Calculated properties

Calculations on VCuGaAl (space group Pmmm) with DFT-r2SCAN yield a C11 of 245 GPa, a C12 of 107 GPa, a C13 of 92.8 GPa, a C22 of 257 GPa, a C23 of 91.7 GPa and a C33 of 258 GPa. Calculations on KBiCdCl₆ (space group P3̄1c) with r2SCAN+rVV10 yield a V_zz(K) of -0.064 ×10²¹ V/m², a potassium electric field gradient (EFG) asymmetry parameter of 0.00, an unsigned quadrupole coupling constant (QCC) of K of 0.094 MHz, a maximum potassium nuclear quadrupole resonance (NQR) frequency of 0.047 MHz, a V_zz(Bi) of 2.42 ×10²¹ V/m² and a bismuth electric field gradient (EFG) asymmetry parameter of 0.00. Calculations on K2Mg3Cl8 (space group C2/m) with r2SCAN+rVV10 yield a m_e* of 0.44 m0. Calculations on Ce₃O₄Br (space group Cmcm) with r2SCAN+U yield a m_e* of 1.10 m0. With r2SCAN+rVV10, we obtain for LaZnAsSe (space group R3̄m) an average atomic basin volume of lanthanum from Bader analysis of 22.2 Å³, an average atomic basin volume of zinc from Bader analysis of 15.8 Å³, an average atomic basin volume of arsenic from Bader analysis of 29.5 Å³ and an average atomic basin volume of selenium from Bader analysis of 38.4 Å³. Calculations on Ca5PdAu4 (space group P4/mmm) with PET-OMAD-S (machine-learned potential) (remark: without LO-TO splitting) yield a top zone-centre optical mode of 223 cm-1. Calculations on LaYO₂ (space group R3̄m) with DFT-PBEsol yield a formation enthalpy of -2.88 eV/atom. Calculations on InAsS₄ (space group I4̄) with DFT-PBEsol yield a calculated E_gap of 1.67 eV. With DFT-r2SCAN, we obtain for Fe₆CoPt₁₂ (space group R3̄) a D(E_F) of 0.69 per eV per atom. With r2SCAN+rVV10, we obtain for Cs3TeSe (space group P-6) an in-plane (ab) hole effective mass of 5.7 m0 and a c-axis hole effective mass of 0.75 m0. With r2SCAN+U, we obtain for double perovskite lanthanum cobalt manganite (space group P2₁/c) a magnetic Curie temperature of 268 K, a magnetic ordering temperature in the mean-field approximation of 380 K, a Curie–Weiss temperature of 379 K, a magnon bandwidth of 133 meV, a spin-wave stiffness constant D of 161 meV Å² and a micromagnetic exchange stiffness of 3.3 pJ/m. Experimentally, it has a Curie temperature of 230 K (double perovskite). Calculations on Al₃O₄F (space group Cc) (at 600 K) with DFT-r2SCAN yield a phonon frequency at which cumulative κ_lat reaches 50% of the total of 131 cm-1 and a phonon frequency at which cumulative κ_lat reaches 90% of the total of 393 cm-1. Calculations on IrGa₂ (space group Cmcm) with DFT-r2SCAN yield an Ir-5d N(E_F) per eV per Ir atom of 0.22, a Ga-4s N(E_F) per eV per Ga atom of 0.023 and a Ga-4p N(E_F) per eV per Ga atom of 0.11. With DFT-r2SCAN, we obtain for HfZrMnRh (space group F-43m) an imaginary dielectric function ε_2 (interband only) at 0.5 eV of 67, an imaginary dielectric function ε_2 (interband only) at 0.75 eV of 48, an imaginary dielectric function ε_2 (interband only) at 1 eV of 38, an imaginary dielectric function ε_2 (interband only) at 1.25 eV of 35, an imaginary dielectric function ε_2 (interband only) at 1.5 eV of 30 and an imaginary dielectric function ε_2 (interband only) at 2 eV of 24. Calculations on n-type carriers in AgSbTeO₆ (space group P3̄1c) with HSE06 + SOC yield a thermoelectric power at 900 K and a carrier density of 1e+18 cm⁻³ of -505 uV/K, a thermoelectric power at 900 K and a carrier density of 1e+19 cm⁻³ of -309 uV/K and a thermoelectric power at 900 K and a carrier density of 1e+20 cm⁻³ of -134 uV/K. Calculations on N vacancy in wurtzite AlN (space group P63mc) with r2SCAN with HSE06 band edges yield a (0/1−) CTL above the VBM of 4.96 eV, a (0/1−) CTL below the CBM of 0.64 eV, a (1−/2−) CTL above the VBM of 5.43 eV and a (1−/2−) CTL below the CBM of 0.17 eV. Calculations on RbTl₄F₁₂ (space group Im3̄m) with DFT-r2SCAN yield a Rb 4p orbital occupancy per atom of 6.0, an occupied Rb 4p band center relative to the Fermi level of -9.71 eV, a Tl 6s orbital occupancy per atom of 0.8, an occupied Tl 6s band center relative to the Fermi level of -6.37 eV, a Tl 6p orbital occupancy per atom of 0.5 and an occupied Tl 6p band center relative to the Fermi level of -5.31 eV. With DFT-r2SCAN, we obtain for Zr3P (space group P42/n) a modulus of rigidity (G) of 69 GPa and a tensile modulus of 176 GPa. With DFT-HSE06, we obtain for ordered CdSiP₁.₅As₀.₅ (space group C2) a calculated E_gap of 1.96 eV. With HSE06 + SOC, we obtain for the ZnTe/MgSe₁₋ₓTeₓ (x = 0.5625) heterojunction, strained to ZnTe (001) a conduction band step from ZnTe to MgSe₀.₄₃₇₅Te₀.₅₆₂₅ of -0.0844 eV, a valence band step from MgSe₀.₄₃₇₅Te₀.₅₆₂₅ to ZnTe of 0.886 eV, a calculated band gap E_g of ZnTe of 1.99 eV and a calculated band gap E_g of MgSe₀.₄₃₇₅Te₀.₅₆₂₅ of 2.79 eV. With DFT-r2SCAN, we obtain for apatite-type Ba₂La₃Si₃O₁₂F a formation enthalpy of -3.54 eV/atom. With mTASK, we obtain for NbW₄Mo₅ (space group P4/mmm) a calculated E_gap of 0.00 eV. With r2SCAN+rVV10, we obtain for Ba₆Bi₂ON (space group Fm3̄m) a bulk modulus B of 42 GPa. Calculations on Ca3Ag2In (space group P4/mmm) with DFT-r2SCAN yield a L* value of 78, a CIE a* of 8, a b* value of 4 and a chroma C* of 9. Calculations on antisite terbium on the bismuth sublattice (Tb_Bi) in TbBi₂O₄Br (space group P4/mmm) (in the growth that favours it most) with r2SCAN with HSE06 band edges (remark: further charges may be stable) yield a defect formation energy at mid-gap of 0.15 eV. With DFT-r2SCAN, we obtain for Ti₃SiO (space group Cmcm) an electron-phonon coupling strength of 0.26, a share of the total EPC constant due to the three lowest-frequency phonon branches of 19 %, a superconducting transition temperature of 0.00 K, an anisotropic superconducting transition temperature of 0.00 K, a phonon-enhanced Sommerfeld coefficient of 5.3 mJ/(K² mol of formula units) and a spin-summed density of states at the Fermi energy of 0.36 per eV per atom. Calculations on Mg₂Rh₃Sn₂ (space group R3m) with DFT-r2SCAN yield a C11 of 220 GPa, a C12 of 94.7 GPa, a C13 of 82.2 GPa, a C33 of 208 GPa, a C44 of 51.3 GPa and a C14 of -2.7 GPa. With AK13, we obtain for ordered Mg₀.₄Cd₀.₄Zn₀.₂Te (space group Imm2) a hole effective mass m_h* harmonically averaged over directions of 0.481 m0 and a median optical excitation energy of 5.840 eV. With DFT-r2SCAN, we obtain for MoCu5 (space group Cmmm) (on the lattice of MoNi5) a D(E) averaged from about 0.2 eV below to about 0.2 eV above E_F of 0.842 states/eV per atom. With r2SCAN+rVV10, we obtain for the (001) surface of CsSH (space group P21/m) a surface energy σ of 0.15 J/m^2. With r2SCAN with hybrid band edges, we obtain for GaN covered by Ge₀.₇Sm₀.₃O₁.₈₅ (remark: a learned potential made the glass; this method failed a lab check: barrier for electrons; 4f levels left out) a conduction band step from GaN to Ge₀.₇Sm₀.₃O₁.₈₅ of 1.355 eV. With r2SCAN+U, we obtain for ordered Cd₀.₅Zn₀.₅NiPtO₄ (space group C222₁) a maximum local moment m_max of 1.68 μ_B, a magnetization of 0.00 T and an energy by which FM order is favored over the best competing order of -2 meV per magnetic atom.